Calculated properties

Calculations on ordered Mg0.5Hg0.25Zn0.25S [R3m] (R3m atomic arrangement with 10% mixed pairs) with BEEF-vdW (remark: doubtful: it includes the strain energy of another functional's geometry) yield an energy relative to the R3m order with 20% unlike pairs of -0.349 meV/atom.